[r²SCAN] Li₂Ga₃SbO₈ in R3̄m, 121Sb Mössbauer effect: Sb IS vs. InSb = 7.67 mm/s, quadrupolar coupling constant at the Sb nucleus = 2.85 mm/s, electric field gradient V_zz at Sb = -6.51 ×10²¹ V/m², electric field gradient asymmetry η at the antimony nucleus = 0.00
[r²SCAN] Hf₂CuB₂ in Cmmm: reflectance trough wavelength = 450 nm, dip reflectivity R_dip = 37 %